First-principles data

Crystal  Space group  System  Theory  Remark  Result
CaCo4Sn6  I-42m  -  r²SCAN  -  bulk modulus K 107 GPa
NbNi3  P6_3/mmc  -  PBEsol  -  density of states N(E) averaged over approximately E_F ± 0.2 eV 0.555 states/eV per atom; energy relative to the I4/mmm phase 7.69 meV per atom
CuRhSr4Zn2  P-6m2  -  r2SCAN+rVV10  -  E_above_hull 0.0 meV per atom; cohesive energy per atom 2.87 eV/atom; ρ 4.19 g/cm^3
full-Heusler Fe2GeTi  Fm-3m  -  PBEsol  -  magnetic moment 0.0 μB per atom
amorphous Zr52Ti21Pd19W8 (at.%)  -  -  r²SCAN  a learned potential made the glass  mass density 7.786 g/cm^3; mean coordination number 12.467; average nearest-neighbor bond length 3.048 Å; energy of formation from the elements -0.133 eV/atom
P2Ru2Zr  I4/mmm  -  r²SCAN  -  bulk modulus K 226 GPa
Al8P5Sb3  Pm  +0.75% biaxial strain in the (010) plane  MACE-MPA-0+D3(BJ) (machine-learned potential)  -  E_strain 1.107 meV per atom; avg. in-plane stress (+ = tension) 1.026 GPa
Al10O16Zn  R3m  -  r²SCAN  signs depend on the cell's orientation  second-harmonic generation coefficient d33 -0.19 pm/V; second-harmonic generation coefficient d31 0.02 pm/V; second-harmonic generation coefficient d22 0.02 pm/V